DFT results

Compound, Space group, Theory, Result
Br6Cs2MnPd, Fm-3m, r2SCAN+U+rVV10, unit-cell volume (Z = 4) 1202 Å³; volume per atom 30.04 Å³
Ca2NbO6Ti, P4/mmm, MACE-MPA-0 (machine-learned potential), unit-cell volume (10 atoms) 125.3 Å³
AuMgPd3, C2/c, DFT (r2SCAN), unit-cell volume 313.4 Å³; number of atoms in the cell 20
AlCsF6Mg, Imma, DFT (r2SCAN), unit-cell volume 508.0 Å³; number of formula units Z 4
Li2Pt2B, P4/mbm, DFT (PBEsol), unit-cell volume 134.4 Å³; number of atoms in the cell 10
C2NbTi, R-3m, PET-OMat-S (machine-learned potential), unit-cell volume (hexagonal axes) 129.9 Å³; number of atoms in the cell 12
Ga2LaMg, P4/mmm, SCAN, unit-cell volume (Z = 1) 92.28 Å³
GeSb2Se4, I-4m2, DFT (r2SCAN), unit-cell volume (Z = 2) 364.9 Å³; volume per atom 26.06 Å³
Ca2CdRh2, Immm, DFT (r2SCAN), unit-cell volume 215.4 Å³; number of formula units Z 2; volume per atom 21.54 Å³
CNTiV, R3m, PET-OMat-S (machine-learned potential), "unit-cell volume (hexagonal axes, 12 atoms) 112.8 Å³"
Ge3SiSn2, Cmc2_1, PET-MAD-S 1.6 (machine-learned potential), unit-cell volume 625.8 Å³; number of formula units Z 4
Mn2Se3, Immm, DFT (r2SCAN), unit-cell volume (10 atoms) 215.0 Å³
RuZn2Zr, P4/mmm, vdW-DF-cx, unit-cell volume 62.56 Å³; number of formula units Z 1
MnO6Sb2V, C2/c, PBE+U, unit-cell volume 548.4 Å³; number of atoms in the cell 40
Ba2InSmTe5, Cmc2_1, B3LYP, unit-cell volume 1439 Å³; number of atoms in the cell 36
Si4Ti2VZr, Pmmm, DFT (PBEsol), unit-cell volume (Z = 1) 117.0 Å³
MgCrO4 (magnesium chromate), C2/m, DFT (r2SCAN), unit-cell volume 589.9 Å³; number of atoms in the cell 48
Pb5S4Se, R3m, DFT (LDA), unit-cell volume (hexagonal axes) 807.5 Å³; number of atoms in the cell 30; volume per atom 26.92 Å³
rock-salt ZnO, Fm-3m, revPBE, unit-cell volume (Z = 4) 82.83 Å³
Mo5S3Se7, Cm, rVV10, unit-cell volume 614.7 Å³; number of formula units Z 2
AlCuSSe, Cc, DFT (PBEsol), unit-cell volume (16 atoms) 313.8 Å³
double perovskite barium magnesium tungstate, -, DFT (PBEsol), unit-cell volume (40 atoms) 525.5 Å³
MnNNi, P4/mmm, DFT (r2SCAN), unit-cell volume 30.21 Å³; number of atoms in the cell 3; volume per atom 10.07 Å³
HfNb2Ta2, R-3m, DFT (r2SCAN), "unit-cell volume (hexagonal axes, Z = 3) 280.9 Å³"